First-principles data

monoclinic Al5NiRu4 (space group C2/m) was studied in HSE06 hybrid DFT, where its cell volume equals 257.1 Å³, its number of atoms in the cell equals 20 and its volume per atom equals 12.85 Å³.
Within r2SCAN meta-GGA, Fe2Al13 (space group P-1) is found to have a unit-cell volume of 223.4 Å³ and a number of formula units Z of 1.
monoclinic sodium plumbate (space group C2/m) was studied in r2SCAN meta-GGA, where its conventional cell volume equals 312.0 Å³, its number of atoms in the cell equals 24 and its volume per atom equals 13.00 Å³.
Within r2SCAN meta-GGA, BaRe2C2 (space group I4/mmm) is found to have a unit cell volume (10 atoms) of 178.9 Å³.
tetragonal Nb2YGdO8 (space group I-4m2) was studied in r2SCAN meta-GGA, where its unit cell volume (24 atoms) equals 355.2 Å³.
trigonal Sn3ZrSe8 (space group P-3m1) was studied in SevenNet-l3i5+D3(BJ) (machine-learned potential), where its cell volume (Z = 1) equals 311.1 Å³ and its volume per atom equals 25.92 Å³.
Within PET-MAD-S 1.6 (machine-learned potential), tetragonal GeSi5N8 (space group I-4) is found to have a unit cell volume (28 atoms) of 274.8 Å³ and a volume per atom of 9.815 Å³.
Within r²SCAN+SOC, Ca4Cu3AuGa2 (space group Cm) is found to have a cell volume V (Z = 2) of 421.3 Å³.
TaSiC2 (space group P3m1) was studied in PET-OMat-S (machine-learned potential), where its conventional cell volume equals 148.8 Å³, its number of formula units Z equals 3 and its volume per atom equals 12.40 Å³.
Within DFT (PBEsol), hexagonal SiGeO4 (space group P63mc) is found to have a conventional cell volume of 231.9 Å³, a number of atoms in the cell of 12 and a volume per atom of 19.33 Å³.
orthorhombic Pd2HfMg (space group Cmmm) was studied in PET-MAD-S 1.6 (machine-learned potential), where its volume of the conventional unit cell (Z = 4) equals 278.8 Å³.
orthorhombic Al7Cu4Ir (space group Pmmm) was studied in MACE-MPA-0 (machine-learned potential), where its conventional cell volume (Z = 1) equals 194.4 Å³.
tetragonal SnZrBa2O6 (space group P4/mmm) was studied in DFT (PBE), where its unit cell volume (Z = 1) equals 149.4 Å³.
Within PET-OMat-S (machine-learned potential), Sr2Co3O5 (space group Cmmm) is found to have a cell volume (20 atoms) of 280.8 Å³.
hexagonal AlGaIn2Se6 (space group P-6m2) was studied in MACE-MPA-0 (machine-learned potential), where its conventional cell volume equals 252.5 Å³ and its number of atoms in the cell equals 10.
Within r²SCAN+U, triclinic SnNiF4 (space group P-1) is found to have a volume of the conventional unit cell (Z = 2) of 160.7 Å³ and a volume per atom of 13.39 Å³.
tetragonal TiTa2C3 (space group I4/mmm) was studied in PET-OMAD-S (machine-learned potential), where its conventional cell volume (12 atoms) equals 127.5 Å³.
tetragonal Ti7Sb (space group I4/mmm) was studied in r2SCAN meta-GGA, where its volume of the unit cell (Z = 2) equals 282.9 Å³.
post-perovskite magnesium metagermanate (space group Cmcm) was studied in DFT-LDA, where its conventional cell volume equals 178.4 Å³, its number of atoms in the cell equals 20 and its volume per atom equals 8.921 Å³.
Within HSE06 hybrid DFT, orthorhombic AlZnMg6 (space group Amm2) is found to have a unit cell volume (16 atoms) of 331.7 Å³.
Within r2SCAN meta-GGA, tetragonal ZnScY2N (space group P4/mmm) is found to have a cell volume V of 100.3 Å³ and a number of formula units Z of 1.
Within r²SCAN+U, triclinic URb2BrCl6 (space group P1) is found to have a unit cell volume of 410.3 Å³ and a number of formula units Z of 1.
Within PET-MAD-S 1.6 (machine-learned potential), tetragonal AlPt2ScCa (space group I-4m2) is found to have a cell volume (Z = 2) of 205.1 Å³ and a volume per atom of 20.51 Å³.
Within HSE12, orthorhombic Zn2RhHf (space group Cmm2) is found to have a cell volume (8 atoms) of 128.7 Å³.
PdPtSn2S8 (space group P-1) was studied in DFT-LDA, where its unit-cell volume equals 234.1 Å³, its number of formula units Z equals 1 and its volume per atom equals 19.51 Å³.
Zn2ScNbN4 (space group Pm) was studied in r2SCAN meta-GGA, where its cell volume equals 92.88 Å³ and its number of atoms in the cell equals 8.
Within HSE06 hybrid DFT, hexagonal zirconium digermanide (space group P6222) is found to have a volume of the conventional unit cell (Z = 3) of 161.4 Å³.
monoclinic nickel trialuminide (space group C2/m) was studied in EAM (force field), where its unit cell volume (Z = 2) equals 122.8 Å³.
CdZnSe2 (space group P-4m2) was studied in r2SCAN meta-GGA, where its volume of the unit cell equals 102.6 Å³ and its number of formula units Z equals 1.
Cr2B3 (space group Cmcm) was studied in r2SCAN meta-GGA, where its volume of the unit cell equals 159.2 Å³ and its number of atoms in the cell equals 20.
Cd3ZnS4 (space group P-43m) was studied in DFT (PBEsol), where its cell volume V equals 185.6 Å³, its number of atoms in the cell equals 8 and its volume per atom equals 23.20 Å³.
hexagonal SnTi2 (space group P63/mmc) was studied in revTPSS, where its cell volume equals 106.4 Å³ and its number of formula units Z equals 2.